tetragonal Ba₅Sb₃F (space group I4/mcm, #140); r²SCAN + spin-orbit coupling (remark: The undoped crystal's own electrons and holes change the coefficient by 10 μV/K or more up to 10¹⁸ per cm³ at 900 K, and the second set's often at heavier doping and lower temperature too. Those values hang on the gap, and on giving electrons and holes the same relaxation time. r2SCAN usually makes a gap too narrow. HSE06 gives these bands a gap of 0.95 eV); undoped Seebeck coefficient with scattering by density of states (900 K): 41 μV/K